| Formula | Space group | Case | Functional | Computed max. energy gap near EF [eV] | Computed electronic gap between occupied and empty levels [eV] |
|---|---|---|---|---|---|
| Ga2 Mg3 O8 Sn1 | Cm | Mg-site Al (site 1 of 3), 1 in 6 | HSE06 | 3.574 | 0.000 |